Task: estimate the HSE06 result for EuY(BO3)2 in R-3.
Answer: calculated band gap 3.0 eV

Q: What does LDA (VWN) give for tetragonal Li4Mg2ZnCdAs4 in No. 121?
A: The calculated band gap is 0.7 eV.

Task: estimate the r2SCAN+rVV10 result for Rb2Ag2US4 in C2/m.
Answer: calculated band gap 0.6 eV

Task: estimate the GW (G0W0@r2SCAN) result for hexagonal TlRbLa2O4 in No. 187.
Answer: calculated band gap 3.1 eV

Q: What does r2SCAN give for orthorhombic LaZn7 in No. 71?
A: The calculated band gap is 0.0 eV.

Q: What does HSE06 give for rhombohedral AgMoCl6 in No. 148?
A: The calculated band gap is 0.6 eV.

Q: What does HSE06 give for tetragonal SrYSe2F in No. 129?
A: The calculated band gap is 0.8 eV.

Task: estimate the r2SCANh result for tetragonal TlSr20Au7O32 in No. 121.
Answer: calculated band gap 2.8 eV

Q: What does HSEsol give for the hexagonal Ti4SiC2S(11-20) surface in No. 187 (7.7-Å-thick slab)?
A: The calculated band gap is 0.0 eV.

Q: What does r2SCAN give for Hf2Hg in I4/mmm?
A: The calculated band gap is 0.0 eV.

Task: estimate the HSE06 result for CsAcSeTe in R3m (-2.4% uniaxial strain along [0001]).
Answer: calculated band gap 2.7 eV

Q: What does GW (G0W0@r2SCAN) give for Ti2GeO6 in Ibam?
A: The calculated band gap is 6.7 eV.